Simulation summary

Formula; Symmetry; Case; Functional; Result
La1 P1 S1; Pnma, #62; holes in the valence band; HSE06 + SOC; "thermoelectric power (TEP) at 300 K with doping of 1e+18 per cubic centimetre 641 μV/K; thermoelectric power (TEP) at 300 K with doping of 1e+19 per cubic centimetre 442 μV/K; thermoelectric power (TEP) at 300 K with doping of 1e+20 per cubic centimetre 246 μV/K; thermoelectric power (TEP) at 300 K with doping of 1e+21 per cubic centimetre 73 μV/K"
Co2 Ni13; P-1, #2; -; r2SCAN meta-GGA; bulk elastic modulus 220 GPa